DFT results

TlO₄Cl (F4̄3m) by GW (G0W0 from PBE) → calculated minimum direct energy gap 7.189 eV